Calculated properties

1. BiLa7Br12 (space group R-3m, no. 166): r2SCAN+rVV10 distance to the convex hull 75 meV atom⁻¹, crystal binding energy relative to isolated atoms 4.43 eV atom⁻¹, D(EF) 0.25 per eV per atom, γ_band 11.8 mJ/(mol K²), density 5.90 g/cm3, spin-orbit-corrected formation energy per atom -1.929 eV atom⁻¹
2. Zr3RhSe (space group Cmcm): r²SCAN distance to the convex hull 76 meV atom⁻¹, crystal binding energy relative to isolated atoms 5.92 eV atom⁻¹, D(EF) 0.42 per eV per atom, γ_band 4.95 mJ/(mol K²), density 7.24 g/cm3
3. Cu8BaAs4 (space group I4/m, no. 87): r²SCAN distance to the convex hull 0.0 meV atom⁻¹, crystal binding energy relative to isolated atoms 3.71 eV atom⁻¹, D(EF) 0.29 per eV per atom, γ_band 9.0 mJ/(mol K²), density 7.33 g/cm3
4. Cr9Sr6O2S22 (space group R-3, no. 148): r²SCAN distance to the convex hull 53 meV atom⁻¹, crystal binding energy relative to isolated atoms 4.32 eV atom⁻¹, D(EF) 0.54 per eV per atom, γ_band 49.5 mJ/(mol K²), density 3.56 g/cm3
5. In6Pd6La (space group Immm, no. 71): r²SCAN distance to the convex hull 54 meV atom⁻¹, crystal binding energy relative to isolated atoms 3.92 eV atom⁻¹, D(EF) 0.59 per eV per atom, γ_band 18.2 mJ/(mol K²), density 9.66 g/cm3
6. Ag8Y (space group I4/mmm, no. 139): r²SCAN distance to the convex hull 77 meV atom⁻¹, crystal binding energy relative to isolated atoms 3.05 eV atom⁻¹, D(EF) 0.33 per eV per atom, γ_band 6.93 mJ/(mol K²), density 9.45 g/cm3
7. Sn3Sc9C2 (space group P-3m1, no. 164): r²SCAN distance to the convex hull 25 meV atom⁻¹, crystal binding energy relative to isolated atoms 5.14 eV atom⁻¹, D(EF) 0.69 per eV per atom, γ_band 22.7 mJ/(mol K²), density 4.68 g/cm3, spin-orbit-corrected formation energy per atom -0.762 eV atom⁻¹
8. Fe9ZrMg2 (space group R-3m, no. 166): r²SCAN distance to the convex hull 127 meV atom⁻¹, crystal binding energy relative to isolated atoms 4.19 eV atom⁻¹, D(EF) 0.62 per eV per atom, γ_band 17.6 mJ/(mol K²), density 6.31 g/cm3
9. Cu5Ca (space group R32, no. 155): r²SCAN distance to the convex hull 265 meV atom⁻¹, crystal binding energy relative to isolated atoms 3.44 eV atom⁻¹, D(EF) 0.32 per eV per atom, γ_band 4.50 mJ/(mol K²), density 7.01 g/cm3
10. Sc5As3 (space group P6_3/mcm, no. 193): r²SCAN distance to the convex hull 11 meV atom⁻¹, crystal binding energy relative to isolated atoms 4.83 eV atom⁻¹, D(EF) 0.67 per eV per atom, γ_band 12.56 mJ/(mol K²), density 4.81 g/cm3
11. Ir2RhNi3 (space group Fddd, no. 70): r²SCAN distance to the convex hull 11 meV atom⁻¹, crystal binding energy relative to isolated atoms 5.61 eV atom⁻¹, D(EF) 1.13 per eV per atom, γ_band 15.96 mJ/(mol K²), density 14.92 g/cm3, spin-orbit-corrected formation energy per atom -0.017 eV atom⁻¹
12. ZnAgCu (space group Imm2, no. 44): r²SCAN distance to the convex hull 63 meV atom⁻¹, crystal binding energy relative to isolated atoms 2.76 eV atom⁻¹, D(EF) 0.25 per eV per atom, γ_band 1.80 mJ/(mol K²), density 9.31 g/cm3
13. Rh6Mg5Sc (space group Cmmm, no. 65): r²SCAN distance to the convex hull 0.0 meV atom⁻¹, crystal binding energy relative to isolated atoms 4.37 eV atom⁻¹, D(EF) 0.42 per eV per atom, γ_band 12.0 mJ/(mol K²), density 7.22 g/cm3
14. Fe3Ta2Sc (space group P4/mmm, no. 123): r²SCAN distance to the convex hull 75 meV atom⁻¹, crystal binding energy relative to isolated atoms 5.70 eV atom⁻¹, D(EF) 0.51 per eV per atom, γ_band 7.20 mJ/(mol K²), density 10.83 g/cm3, spin-orbit-corrected formation energy per atom -0.053 eV atom⁻¹
15. VZrAmEuO6 (space group Cm, no. 8): r2SCAN+U distance to the convex hull 18 meV atom⁻¹, D(EF) 0.84 per eV per atom, γ_band 19.7 mJ/(mol K²), density 8.25 g/cm3, spin-orbit-corrected formation energy per atom -3.302 eV atom⁻¹
16. Zn2AuMg3 (space group P4/mmm, no. 123): r²SCAN distance to the convex hull 81 meV atom⁻¹, crystal binding energy relative to isolated atoms 2.17 eV atom⁻¹, D(EF) 0.29 per eV per atom, γ_band 4.08 mJ/(mol K²), density 6.37 g/cm3, spin-orbit-corrected formation energy per atom -0.262 eV atom⁻¹